Computed values

Q: What does r2SCAN+rVV10 shifted to the HSE06 gap give for orthorhombic Ba2Si2Te5 in Pna2_1?
A: The calculated optical absorption onset relative to Eg is 0.25 eV, the E_onset (direct absorption, α = 10/μm) is 2.37 eV, the α at 589 nm (direct transitions only) is 0.35 per μm and the limiting efficiency of a 0.5-micrometre-thick solar cell based on the direct absorption spectrum is 17.4 %.

Task: estimate the r2SCAN+rVV10 shifted to the HSE06 gap result for monoclinic CaPb2SnS4 in P2/m.
Answer: calculated optical absorption onset relative to Eg 0.24 eV, E_onset (direct absorption, α = 10/μm) 1.75 eV, α at 589 nm (direct transitions only) 22 per μm and limiting efficiency of a 0.5-micrometre-thick solar cell based on the direct absorption spectrum 9.7 %

Q: What does r2SCAN+rVV10 shifted to the HSE06 gap give for orthorhombic SrAuNpTe3 in Cmcm?
A: The calculated optical absorption onset relative to Eg is 0.22 eV, the E_onset (direct absorption, α = 10/μm) is 2.10 eV, the α at 589 nm (direct transitions only) is 10 per μm and the limiting efficiency of a 0.5-micrometre-thick solar cell based on the direct absorption spectrum is 25.7 %.

Q: What does r2SCAN+U shifted to the HSE06 gap give for MgV4O8 in Pm?
A: The calculated optical absorption onset relative to Eg is 0.29 eV, the E_onset (direct absorption, α = 10/μm) is 1.87 eV, the α at 589 nm (direct transitions only) is 11 per μm and the limiting efficiency of a 0.5-micrometre-thick solar cell based on the direct absorption spectrum is 22.2 %.

Task: estimate the r2SCAN shifted to the HSE06 gap with spin–orbit coupling result for Y2Te3 in C2/c.
Answer: calculated optical absorption onset relative to Eg 0.90 eV, E_onset (direct absorption, α = 10/μm) 2.12 eV, α at 589 nm (direct transitions only) 9.0 per μm and limiting efficiency of a 0.5-micrometre-thick solar cell based on the direct absorption spectrum 11.4 %

Task: estimate the r2SCAN+rVV10 shifted to the HSE06 gap result for C12H16N6O6 in P21/c.
Answer: calculated optical absorption onset relative to Eg 0.22 eV, E_onset (direct absorption, α = 10/μm) 3.30 eV, α at 589 nm (direct transitions only) 0.00 per μm and limiting efficiency of a 0.5-micrometre-thick solar cell based on the direct absorption spectrum 2.3 %

Q: What does r2SCAN+rVV10 shifted to the HSE06 gap give for CsAuO in I4/mmm?
A: The calculated optical absorption onset relative to Eg is 0.88 eV, the E_onset (direct absorption, α = 10/μm) is 3.92 eV, the α at 589 nm (direct transitions only) is 0.00 per μm and the limiting efficiency of a 0.5-micrometre-thick solar cell based on the direct absorption spectrum is 1.4 %.

Task: estimate the r2SCAN+U shifted to the HSE06 gap result for monoclinic RaSrCrAmO6 in C2/c.
Answer: calculated optical absorption onset relative to Eg 0.65 eV, E_onset (direct absorption, α = 10/μm) 2.93 eV, α at 589 nm (direct transitions only) 0.00 per μm and limiting efficiency of a 0.5-micrometre-thick solar cell based on the direct absorption spectrum 8.3 %

Task: estimate the r2SCAN shifted to the HSE06 gap result for monoclinic FeP4 in P2_1/c.
Answer: calculated optical absorption onset relative to Eg 0.47 eV, E_onset (direct absorption, α = 10/μm) 2.30 eV, α at 589 nm (direct transitions only) 4.8 per μm and limiting efficiency of a 0.5-micrometre-thick solar cell based on the direct absorption spectrum 17.7 %

Q: What does r2SCAN shifted to the HSE06 gap give for monoclinic SrYAgS3 in C2/m?
A: The calculated optical absorption onset relative to Eg is 0.86 eV, the E_onset (direct absorption, α = 10/μm) is 3.60 eV, the α at 589 nm (direct transitions only) is 0.11 per μm and the limiting efficiency of a 0.5-micrometre-thick solar cell based on the direct absorption spectrum is 9.5 %.

Q: What does r2SCAN shifted to the HSE06 gap give for monoclinic Sr4BiO7 in P2_1?
A: The calculated optical absorption onset relative to Eg is 0.08 eV, the E_onset (direct absorption, α = 10/μm) is 2.79 eV, the α at 589 nm (direct transitions only) is 0.00 per μm and the limiting efficiency of a 0.5-micrometre-thick solar cell based on the direct absorption spectrum is 12.8 %.

Task: estimate the r2SCAN+rVV10 shifted to the HSE06 gap result for orthorhombic Tl2USe2S2 in Immm.
Answer: calculated optical absorption onset relative to Eg 0.32 eV, E_onset (direct absorption, α = 10/μm) 1.07 eV, α at 589 nm (direct transitions only) 31 per μm and limiting efficiency of a 0.5-micrometre-thick solar cell based on the direct absorption spectrum 16.7 %